crystal & symmetry & case & method & remark & ΔE_f [eV] \\
\hline
Ba3Co4Ge4 & I-43m & neutral Co(i), 33-atom cell, chemical potentials of the pure elements & HSE06 & doubtful: it includes the strain energy of another functional's geometry & 2.77 \\
YCu3P2 & P-1 & neutral V(P) (5-fold site), 24-atom cell, chemical potentials of the pure elements & HSE06 & doubtful: it includes the strain energy of another functional's geometry & 0.91 \\
BaFeO6I & P312 & neutral I(i), 27-atom cell, chemical potentials of the pure elements & rMS-RPBEl & not the ground state; doubtful: it includes the strain energy of another functional's geometry & 2.15 \\
Hf4TiCrC4 & C2/m & neutral N(i), 30-atom cell, chemical potentials of the pure elements & PET-OMat-S (machine-learned potential) & - & -3.00 \\
Ga7P2As5 & Cm & neutral V(Ga) (site 5 of 7), 28-atom cell, chemical potentials of the pure elements & rMS-RPBEl & doubtful: it includes the strain energy of another functional's geometry & 3.29 \\
orthorhombic ZnGeN2 & Pna21 & neutral Ge vacancy, Ge-rich & r2SCAN & ends as N on Ge's site beside a vacancy of N & 7.33 \\
AgAu9In2 & P4/mmm & neutral V(Ag), Ag-rich growth conditions & r2SCAN & - & 0.63 \\
rubidium uranyl nitrate & R-3c & neutral V(U), U-rich growth conditions & r2SCAN & - & 15.62 \\
Sc4In2AlN7 & Cm & neutral V(In) (site 2 of 2), 42-atom cell, chemical potentials of the pure elements & SevenNet-l3i5 (machine-learned potential) & - & 2.22 \\
Sr2Rh4BiSb3 & C222 & neutral V(Rh) (site 2 of 3), 30-atom cell, chemical potentials of the pure elements & MACE-MPA-0 (machine-learned potential) & - & 0.68 \\
nickel sulfate & Cmcm & neutral V(Ni), Ni-rich growth conditions & r2SCAN & - & 5.04 \\
Ga4Al4N7P & Cm & neutral P(i), 32-atom cell, chemical potentials of the pure elements & PBEsol & - & 4.70 \\
BaMg4Ge2Si & P4/mmm & neutral Ge(i), 32-atom cell, chemical potentials of the pure elements & LDA & doubtful: it includes the strain energy of another functional's geometry & 0.72 \\
Au4In4Bi3Sb & Cm & neutral In(Au) (next to 5 In and 3 Sb), 36-atom cell, chemical potentials of the pure elements & PET-OMat-S (machine-learned potential) & - & 0.62 \\
PbTe2 & Pa-3 & neutral Pb-on-Te antisite, 24-atom cell, Pb-rich & r2SCAN+rVV10+SOC & - & 0.34 \\
AgZn3InS5 & P1 & neutral V(Zn), Zn-rich growth conditions & r2SCAN & - & 3.90 \\
Sn2Si5CGe6 & P1 & neutral Si vacancy (site 5 of 5), 28-atom cell, from the pure elements & r2SCAN & doubtful: it includes the strain energy of another functional's geometry & 1.07 \\
ordered InAs0.375Sb0.625 & R3m & neutral V(Sb) (site 4 of 5), 48-atom cell, chemical potentials of the pure elements & OFR2 & doubtful: it includes the strain energy of another functional's geometry & 2.41 \\
TiNiIr2 & P4/mmm & neutral Ni vacancy, Ni-rich & r2SCAN & - & 2.75 \\
Ga8Te4SeS3 & Pm & neutral H interstitial, 32-atom cell, from the pure elements & HSE06+D3(BJ) & doubtful: it includes the strain energy of another functional's geometry & 1.49 \\
Al8SiO14 & Pmc21 & neutral V(Al), 2a site (0, 0.06, 0.13), Al-rich conditions & r2SCAN & - & 10.89 \\
ordered Sn0.125Ge0.875Te & R3m & neutral V(Te), 3a site (0, 0, 0.76), Te-rich conditions & r2SCAN+rVV10 & - & 2.06 \\
Ti6PtGe2 & P-62m & neutral Ti(Ge), 27-atom cell, chemical potentials of the pure elements & PBEsol & - & 2.36 \\
Pb3CdSn3Te7 & P1 & neutral V(Te) (site 7 of 7), 28-atom cell, chemical potentials of the pure elements & HSE06 & doubtful: it includes the strain energy of another functional's geometry & 2.22 \\